DFT results

When CaMg2Ga intermetallic (space group P4/nmm) is calculated with r2SCAN, the permittivity at 633 nm (ε1) is -16 and the permittivity at 633 nm (ε2) is 23.
We ran r2SCAN+U on SrMnAsO6 (space group P312) and found that its permittivity at 633 nm (ε1) is 3.0 and its permittivity at 633 nm (ε2) is 0.29.
We ran r2SCAN on Nb3WIr4 (space group Pmmm) and found that its permittivity at 633 nm (ε1) is 12 and its permittivity at 633 nm (ε2) is 24.
When DyCu3Mn4O12 (space group Im-3) is calculated with r2SCAN+U, the permittivity at 633 nm (ε1) is 6.5 and the permittivity at 633 nm (ε2) is 4.1.
When Cu2AlGeTe4 (space group I-42m) is calculated with r2SCAN+rVV10, the permittivity at 633 nm (ε1) is 7.2 and the permittivity at 633 nm (ε2) is 5.4.
We ran r2SCAN on In5Ga5Bi intermetallic (space group P-6m2) and found that its permittivity at 633 nm (ε1) is -35 and its permittivity at 633 nm (ε2) is 29.
We ran r2SCAN on Ag12TeO7 (space group R-3) and found that its permittivity at 633 nm (ε1) is 4.9 and its permittivity at 633 nm (ε2) is 5.8.
We ran r2SCAN on Hf4CuAu intermetallic (space group P4/mmm) and found that its permittivity at 633 nm (ε1) is 4.8 and its permittivity at 633 nm (ε2) is 18.
When SrCu2Zn (space group R-3m) is calculated with r2SCAN, the permittivity at 633 nm (ε1) is -10 and the permittivity at 633 nm (ε2) is 5.0.
We ran r2SCAN on calcium nickel copper arsenide (Ca3Ni2Cu2As4) (space group P-3m1) and found that its permittivity at 633 nm (ε1) is 0.96 and its permittivity at 633 nm (ε2) is 9.4.
When MgRhIr2 intermetallic (space group Imma) is calculated with r2SCAN, the permittivity at 633 nm (ε1) is -22 and the permittivity at 633 nm (ε2) is 26.
We ran r2SCAN on holmium rhodium silicide (Ho2RhSi3) (space group P6_3/mmc) and found that its permittivity at 633 nm (ε1) is 3.4 and its permittivity at 633 nm (ε2) is 23.
We ran r2SCAN on UIrPt4 (space group F-43m) and found that its permittivity at 633 nm (ε1) is -5.1 and its permittivity at 633 nm (ε2) is 33.
We ran r2SCAN on Y2Ni2Sn intermetallic (space group P4/mbm) and found that its permittivity at 633 nm (ε1) is -3.3 and its permittivity at 633 nm (ε2) is 19.
We ran r2SCAN on MgPd7Sb2As2 (space group I4/mmm) and found that its permittivity at 633 nm (ε1) is -11 and its permittivity at 633 nm (ε2) is 20.
We ran r2SCAN on ScCuIn5 intermetallic (space group P4/mmm) and found that its permittivity at 633 nm (ε1) is -12 and its permittivity at 633 nm (ε2) is 29.